DFT results

Crystal	Symmetry	Theory	Result
orthorhombic Sr2SnO4 (distrontium stannate)	Pbam	r²SCAN	cell volume V 207.3 Å³; number of atoms in the cell 14; volume per atom 14.81 Å³
monoclinic Zn2GaAl3O8	Cm	r²SCAN	cell volume V 278.3 Å³; number of formula units Z 2
orthorhombic Ag3CuAl8	C222	EAM (force field)	cell volume V 427.6 Å³; number of formula units Z 2
hexagonal SrCaPt6Ga4	P6/mmm	HSE12+SOC	cell volume V 215.9 Å³; number of formula units Z 1
cubic Y2CoZn	Fm-3m	GGA-PBE	cell volume V 333.4 Å³; number of formula units Z 4; volume per atom 20.84 Å³
cubic Pb2HoAl3O8	Pn-3m	r²SCAN	cell volume V (56 atoms) 838.3 Å³; volume per atom 14.97 Å³
triclinic Fe5CoP2	P1	r²SCAN	cell volume V 180.5 Å³; number of atoms in the cell 16
V6GaRh	Pm-3	MACE-MPA-0 (machine-learned potential)	cell volume V (8 atoms) 108.4 Å³